Calculated properties

Task: estimate the DFT (r2SCAN) result for Sc$_{2}$Zr$_{4}$Al$_{3}$N$_{3}$ (#15).
Answer: volume of the conventional unit cell 785.3 Å³ and number of atoms in the cell 48

Task: estimate the DFT (r2SCAN) result for RbHf2W3N6 (P-6m2).
Answer: volume of the conventional unit cell 138.6 Å³ and number of formula units Z 1

Task: estimate the PET-OMAD-S (machine-learned potential) result for Cr$_{3}$Ir (#223).
Answer: volume of the conventional unit cell 96.78 Å³, number of formula units Z 2 and volume per atom 12.10 Å³

Q: What does DFT (r2SCAN) give for La$_{3}$Cu$_{6}$Ga$_{5}$ (#71)?
A: The volume of the conventional unit cell (Z = 2) is 507.6 Å³.